At the hybrid DFT (HSE06) level, PbNi(BO₃)₂ (space group R3̄) shows an average volume per atom of 10.0 Å³/atom.
According to r²SCAN+U+rVV10, CsPb₂VBr₈ (space group P1̄) has an electron band mass of 30.00 m0.